{"compound": "Cu2Cr3TiSe8", "space_group": "R-3m, No. 166", "method": "r²SCAN", "conventional cell volume (hexagonal axes, 42 atoms) [Å³]": 850.1, "volume per atom [Å³]": 20.24}
{"compound": "WRuO4", "space_group": "Cmmm, No. 65", "method": "r²SCAN", "unit-cell volume [Å³]": 130.6, "number of atoms in the cell": 12}
{"compound": "cubic Laves phase LuCo2", "space_group": "Fd-3m, No. 227", "method": "PBE", "cell volume V (Z = 8) [Å³]": 354.5, "volume per atom [Å³]": 14.77}
{"compound": "BaZn3Sn4O12", "space_group": "Im-3, No. 204", "method": "r²SCAN", "volume of the unit cell (Z = 2) [Å³]": 473.2}
{"compound": "NaLi2SbCl8", "space_group": "P-1, No. 2", "method": "r2SCAN+rVV10", "unit cell volume (12 atoms) [Å³]": 299.0}
{"compound": "CoIrP", "space_group": "F-43m, No. 216", "method": "r²SCAN", "cell volume (12 atoms) [Å³]": 153.1}
{"compound": "CdZrN2", "space_group": "I41/amd", "method": "PBEsol", "unit cell volume [Å³]": 204.0, "number of formula units Z": 4}
{"compound": "Y3Pt2AuZn3", "space_group": "P-62m, No. 189", "method": "r²SCAN", "conventional cell volume (Z = 1) [Å³]": 178.1}
{"compound": "Ta3VRh4", "space_group": "I4/mmm, No. 139", "method": "PET-OMat-S (machine-learned potential)", "unit-cell volume [Å³]": 246.8, "number of atoms in the cell": 16}
{"compound": "Sb2Se2Te", "space_group": "R-3m, No. 166", "method": "MACE-MPA-0+D3(BJ) (machine-learned potential)", "volume of the conventional unit cell (hexagonal axes, 15 atoms) [Å³]": 418.1}
{"compound": "LiCaN", "space_group": "P42/mmc", "method": "PET-OMat-S (machine-learned potential)", "conventional cell volume (Z = 2) [Å³]": 93.20}
{"compound": "Li2In2AlGe2As", "space_group": "Cc, No. 9", "method": "r²SCAN", "unit cell volume (32 atoms) [Å³]": 690.6}